Computed values

[r2SCAN] PdSn in Pnma, No. 62: phonon free energy at 50 K = 22 meV atom⁻¹, phonon free energy at 100 K = 17 meV atom⁻¹, phonon free energy at 200 K = -8 meV atom⁻¹, phonon free energy at 298 K = -44 meV atom⁻¹, phonon free energy at 600 K = -200 meV atom⁻¹, phonon free energy at 1000 K = -466 meV atom⁻¹
[r2SCAN+rVV10] BaPtTe in P6_3/mmc, No. 194: phonon free energy at 50 K = 15 meV atom⁻¹, phonon free energy at 100 K = 7 meV atom⁻¹, phonon free energy at 200 K = -26 meV atom⁻¹, phonon free energy at 298 K = -70 meV atom⁻¹, phonon free energy at 600 K = -250 meV atom⁻¹, phonon free energy at 1000 K = -549 meV atom⁻¹
[r2SCAN+rVV10] Sb2Te3 in P-3m1, No. 164: phonon free energy at 50 K = 15 meV atom⁻¹, phonon free energy at 100 K = 7 meV atom⁻¹, phonon free energy at 200 K = -26 meV atom⁻¹, phonon free energy at 298 K = -70 meV atom⁻¹, phonon free energy at 600 K = -250 meV atom⁻¹, phonon free energy at 1000 K = -549 meV atom⁻¹
[r2SCAN] PrRu2P2 in I4/mmm, No. 139: phonon free energy at 50 K = 40 meV atom⁻¹, phonon free energy at 100 K = 37 meV atom⁻¹, phonon free energy at 200 K = 21 meV atom⁻¹, phonon free energy at 298 K = -5 meV atom⁻¹, phonon free energy at 600 K = -126 meV atom⁻¹, phonon free energy at 1000 K = -344 meV atom⁻¹
[r2SCAN] Lu in P63/mmc: phonon free energy at 50 K = 14 meV atom⁻¹, phonon free energy at 100 K = 6 meV atom⁻¹, phonon free energy at 200 K = -26 meV atom⁻¹, phonon free energy at 298 K = -70 meV atom⁻¹, phonon free energy at 600 K = -251 meV atom⁻¹, phonon free energy at 1000 K = -551 meV atom⁻¹
[r2SCAN] ZnBeS2 in Cm, No. 8: phonon free energy at 50 K = 56 meV atom⁻¹, phonon free energy at 100 K = 54 meV atom⁻¹, phonon free energy at 200 K = 44 meV atom⁻¹, phonon free energy at 298 K = 25 meV atom⁻¹, phonon free energy at 600 K = -70 meV atom⁻¹, phonon free energy at 1000 K = -254 meV atom⁻¹
[r2SCAN] ζ-Nb2O5: phonon free energy at 50 K = 71 meV atom⁻¹, phonon free energy at 100 K = 70 meV atom⁻¹, phonon free energy at 200 K = 63 meV atom⁻¹, phonon free energy at 298 K = 48 meV atom⁻¹, phonon free energy at 600 K = -33 meV atom⁻¹, phonon free energy at 1000 K = -194 meV atom⁻¹
[r2SCAN+rVV10] Zr(HPO3)2 in P-3: phonon free energy at 50 K = 122 meV atom⁻¹, phonon free energy at 100 K = 120 meV atom⁻¹, phonon free energy at 200 K = 112 meV atom⁻¹, phonon free energy at 298 K = 98 meV atom⁻¹, phonon free energy at 600 K = 28 meV atom⁻¹, phonon free energy at 1000 K = -111 meV atom⁻¹